First-principles data

Task: estimate the HSE06+TS (on r2SCAN+D4's structures) result for tetradymite-type Bi2Te2Se (R-3m, #166) (scheme: MBD-FI, parts: layers).
Answer: interlayer binding energy at the HSE06+TS level 16.0 meV/Å²